Calculated properties

Ag2ZnSiO4 (I-4) | PBEsol (remark: doubtful: the gap is so narrow that the bands may be inverted) | harmonic mean of the directional hole effective masses 2.054 m₀
Cd2Hg3ZnS6 (P3m1) | PBEsol | G_VRH 17.53 GPa | isotropic Young's modulus in the Voigt–Reuss–Hill (VRH) scheme 48.07 GPa | elastic stiffness c11 83.78 GPa | elastic stiffness c12 51.49 GPa | elastic stiffness c13 46.00 GPa | elastic stiffness c33 106.1 GPa
6H-perovskite Ba3TiIr2O9 | r²SCAN | magnetic ordering temperature in the mean-field approximation 620 K | Weiss temperature 620 K | total magnon bandwidth W_mag 659 meV
YCu4P2 (P42/mnm) | r²SCAN | single-crystal elastic constant C11 194 GPa | single-crystal elastic constant C12 118 GPa | single-crystal elastic constant C13 82.7 GPa | single-crystal elastic constant C33 236 GPa | single-crystal elastic constant C44 63.5 GPa | single-crystal elastic constant C66 76.1 GPa